DFT (LDA) predicts that Ca1 F6 Hg1 Sr1 (Imm2, No. 44) (remark: doubtful: it includes the strain energy of another functional's geometry) has a ΔH<sub>mix</sub> relative to Ca<sub>2</sub>HgF<sub>6</sub> (Immm) and Sr<sub>2</sub>HgF<sub>6</sub> (Immm) of 5.035 meV atom⁻¹.